First-principles data

With anisotropic Eliashberg theory in PBEsol, we obtain for petříčekite (copper diselenide) a superconducting critical temperature T<sub>c</sub> (anisotropic Migdal–Eliashberg) of 0.9 K. When CuSe2 (phase not stated) is measured, the superconducting temperature is 2.43 K.
Calculations on Sn<sub>2</sub>Hg<sub>2</sub>SrNa (space group #187) with anisotropic Eliashberg theory in PBEsol yield a superconducting critical temperature T<sub>c</sub> (anisotropic Migdal–Eliashberg) of 3.0 K.
Calculations on AlPdHf<sub>4</sub> (space group #97) with anisotropic Eliashberg theory in PBEsol yield a superconducting critical temperature T<sub>c</sub> (anisotropic Migdal–Eliashberg) of 5.3 K.
With anisotropic Eliashberg theory in PBEsol, we obtain for ZnTcZrLu (space group #99) a superconducting critical temperature T<sub>c</sub> (anisotropic Migdal–Eliashberg) of 0.5 K.
With anisotropic Eliashberg theory in PBEsol, we obtain for AlNbPt<sub>2</sub> (space group #194) a superconducting critical temperature T<sub>c</sub> (anisotropic Migdal–Eliashberg) of 1.6 K.
With anisotropic Eliashberg theory in PBEsol, we obtain for Rh<sub>6</sub>YSi<sub>4</sub> (space group #187) a superconducting critical temperature T<sub>c</sub> (anisotropic Migdal–Eliashberg) of 0.0 K.
Calculations on ZnBaNa<sub>2</sub> (space group #99) with anisotropic Eliashberg theory in PBEsol yield a superconducting critical temperature T<sub>c</sub> (anisotropic Migdal–Eliashberg) of 0.0 K.
Calculations on CsRhAuAs (space group P4/nmm) with anisotropic Eliashberg theory in PBEsol yield a superconducting critical temperature T<sub>c</sub> (anisotropic Migdal–Eliashberg) of 0.0 K.
Calculations on GaAgBa<sub>2</sub> (space group #38) with anisotropic Eliashberg theory in PBEsol yield a superconducting critical temperature T<sub>c</sub> (anisotropic Migdal–Eliashberg) of 2.3 K.
With anisotropic Eliashberg theory in PBEsol, we obtain for anatase iridium oxide (space group #141) a superconducting critical temperature T<sub>c</sub> (anisotropic Migdal–Eliashberg) of 0.6 K.
With anisotropic Eliashberg theory in PBEsol, we obtain for B19 AuCd (space group Pmma) a superconducting critical temperature T<sub>c</sub> (anisotropic Migdal–Eliashberg) of 0.1 K.
With anisotropic Eliashberg theory in PBEsol, we obtain for indium bismuthide (space group #129) a superconducting critical temperature T<sub>c</sub> (anisotropic Migdal–Eliashberg) of 0.1 K.
With anisotropic Eliashberg theory in PBEsol, we obtain for RhCaH<sub>2</sub> (space group #123) a superconducting critical temperature T<sub>c</sub> (anisotropic Migdal–Eliashberg) of 0.0 K.
With anisotropic Eliashberg theory in PBEsol, we obtain for RuB<sub>3</sub> (space group #187) a superconducting critical temperature T<sub>c</sub> (anisotropic Migdal–Eliashberg) of 5.6 K.
Calculations on YIrC2 (space group Amm2) with anisotropic Eliashberg theory in PBEsol yield a superconducting critical temperature T<sub>c</sub> (anisotropic Migdal–Eliashberg) of 0.6 K.
With anisotropic Eliashberg theory in PBEsol, we obtain for BaLaSi4 (space group I-4m2) a superconducting critical temperature T<sub>c</sub> (anisotropic Migdal–Eliashberg) of 2.1 K.
With anisotropic Eliashberg theory in PBEsol, we obtain for RhSr<sub>2</sub>Ge (space group #129) a superconducting critical temperature T<sub>c</sub> (anisotropic Migdal–Eliashberg) of 0.0 K.
Calculations on PbPt<sub>3</sub>P (space group #99) with anisotropic Eliashberg theory in PBEsol yield a superconducting critical temperature T<sub>c</sub> (anisotropic Migdal–Eliashberg) of 5.9 K.
Calculations on ZnPdLu (space group #189) with anisotropic Eliashberg theory in PBEsol yield a superconducting critical temperature T<sub>c</sub> (anisotropic Migdal–Eliashberg) of 1.6 K.
With anisotropic Eliashberg theory in PBEsol, we obtain for Rh<sub>6</sub>CaP<sub>4</sub> (space group #187) a superconducting critical temperature T<sub>c</sub> (anisotropic Migdal–Eliashberg) of 2.3 K.
Calculations on NiAs-type titanium arsenide (space group #194) with anisotropic Eliashberg theory in PBEsol yield a superconducting critical temperature T<sub>c</sub> (anisotropic Migdal–Eliashberg) of 0.2 K.
Calculations on CuBa<sub>2</sub>Si (space group #194) with anisotropic Eliashberg theory in PBEsol yield a superconducting critical temperature T<sub>c</sub> (anisotropic Migdal–Eliashberg) of 2.4 K.
With anisotropic Eliashberg theory in PBEsol, we obtain for Ti<sub>2</sub>NH<sub>2</sub> (space group #164) a superconducting critical temperature T<sub>c</sub> (anisotropic Migdal–Eliashberg) of 0.9 K.
With anisotropic Eliashberg theory in PBEsol, we obtain for Ni4PdGaAs (space group P4/mmm) a superconducting critical temperature T<sub>c</sub> (anisotropic Migdal–Eliashberg) of 0.0 K.
Calculations on B2 ZnSc with anisotropic Eliashberg theory in PBEsol yield a superconducting critical temperature T<sub>c</sub> (anisotropic Migdal–Eliashberg) of 0.1 K.
Calculations on ZnAuGe (space group #216) with anisotropic Eliashberg theory in PBEsol yield a superconducting critical temperature T<sub>c</sub> (anisotropic Migdal–Eliashberg) of 1.1 K.
Calculations on Al<sub>3</sub>Sc<sub>3</sub>Ge<sub>2</sub>Si (space group #189) with anisotropic Eliashberg theory in PBEsol yield a superconducting critical temperature T<sub>c</sub> (anisotropic Migdal–Eliashberg) of 0.4 K.
Calculations on Cd<sub>2</sub>Zr<sub>3</sub> (space group #139) with anisotropic Eliashberg theory in PBEsol yield a superconducting critical temperature T<sub>c</sub> (anisotropic Migdal–Eliashberg) of 0.7 K.
Calculations on TlPdYb (space group #189) with anisotropic Eliashberg theory in PBEsol yield a superconducting critical temperature T<sub>c</sub> (anisotropic Migdal–Eliashberg) of 0.0 K.
Calculations on HgAuAc (space group #187) with anisotropic Eliashberg theory in PBEsol yield a superconducting critical temperature T<sub>c</sub> (anisotropic Migdal–Eliashberg) of 0.3 K.
With anisotropic Eliashberg theory in PBEsol, we obtain for BiIn<sub>4</sub>AgNa (space group #123) a superconducting critical temperature T<sub>c</sub> (anisotropic Migdal–Eliashberg) of 3.3 K.
Calculations on Au<sub>5</sub>Sr (space group #191) with anisotropic Eliashberg theory in PBEsol yield a superconducting critical temperature T<sub>c</sub> (anisotropic Migdal–Eliashberg) of 0.0 K.